We ran HSE on avogadrite (potassium fluoborate) (#62) and found that its theoretical VBM–CBM gap is 10.63 eV.
We ran r²SCAN on intermetallic Y4Mg5Zr (#123) and found that its Y 4d orbital occupancy per atom is 2.5, its Y 4d-band center vs. E_F (occupied states) is -1.10 eV, its Zr 4d orbital occupancy per atom is 3.4 and its Zr 4d-band center vs. E_F (occupied states) is -1.19 eV.